{"compound": "Y2Sc3S6", "space_group": "C2/m, no. 12", "method": "r2SCAN meta-GGA", "energy above hull [meV/atom]": 3, "cohesive energy [eV/atom]": 5.73, "states at Fermi level [per eV per atom]": 0.42, "unenhanced Sommerfeld coefficient [mJ/(mol K²)]": 11.0, "density [g/cm³]": 3.69}
{"compound": "Cu2InGaS4", "space_group": "I-4", "method": "a learned potential, harmonic, on a structure that the potential relaxed and DFT didn't", "ratio of the lowest phonon gap's upper edge to its lower (1 if there is no gap) by a learned potential": 1.05, "zero-point energy by a learned potential [meV per atom]": 38.9, "vibrational entropy at 298 K by a learned potential [J/(mol K)]": 248.8}